Calculated properties

Crystal	Symmetry	Case	Functional	Result
Na4UMo4O16	I41/a	-	r²SCAN+U	modulus of elasticity in shear 19.5 GPa; E 51.5 GPa; Poisson's ratio σ 0.32; density 4.25 g/cc; bulk modulus of elasticity 47.2 GPa; elastic anisotropy (universal index) 0.28
CoRbAsF6	P1	-	r²SCAN+U shifted to the HSE06 gap	refractive index n (λ → ∞) 1.49; electronic contribution to the dielectric constant 2.21; refractive index at 589 nm 1.50; zero-frequency electronic birefringence Δn(0) 0.034; 589 nm birefringence 0.037; Abbe number 52
V4CaO10(102) surface	Aem2	top layer O, then O, O, V, V, half a plane of O and O	r²SCAN	WF 5.74 eV
TaIrO4	I41md	-	r²SCAN shifted to the HSE06 gap	theoretical absorption threshold measured from the band-gap energy 0.08 eV; optical absorption edge at 10 μm⁻¹ (direct transitions only) 3.03 eV; direct-transition absorption coefficient α(589 nm) 0.00 per μm; theoretical maximum power conversion efficiency of a 0.5 μm thick solar cell from direct absorption 10.2 %
AuCu4Sc	F-43m	-	r²SCAN	atomic volume 13.7 Å^3/atom
Sr2TeSe2	I4/mmm	-	MACE-MPA-0 (machine-learned potential)	ΔEf -1.56 eV per atom
Al4Se3Po2	C2/m	-	HSE12s	atomic volume 23.4 Å^3/atom
FeSi4P4	P1	-	r²SCAN	pressure derivative of the highest mode frequency 4.2 cm-1/GPa; mode gamma of the highest-energy phonon 0.96; lowest mode Grüneisen constant from 50 cm-1 upwards 0.0; modulus of volume elasticity 120 GPa
Ta5Nb4V	P4/mmm	-	r²SCAN	single-crystal elastic constant C11 254 GPa; single-crystal elastic constant C12 148 GPa; single-crystal elastic constant C13 138 GPa; single-crystal elastic constant C33 265 GPa; single-crystal elastic constant C44 43.8 GPa; single-crystal elastic constant C66 48.1 GPa
KNiH9C2O10	P-1	-	r²SCAN+U	per-atom electron population of the occupied K(3p) states 6.0; VBM-referenced center of mass of the occupied K 3p partial DOS -11.74 eV; per-atom electron population of the occupied Ni(3d) states 8.2; VBM-referenced center of mass of the occupied Ni 3d partial DOS -2.22 eV; per-atom electron population of the occupied H(1s) states 0.4; VBM-referenced center of mass of the occupied H 1s partial DOS -7.67 eV
Pd7S4	P21212	-	r²SCAN	4d-projected local density of states at the Fermi level per eV per palladium atom 0.38; 3p-projected local density of states at the Fermi level per eV per sulfur atom 0.32
AuPd3Cr	C2/c	-	r²SCAN	relative change in magnetic moment per unit volumetric strain, (dM/M)/(dV/V) 0.54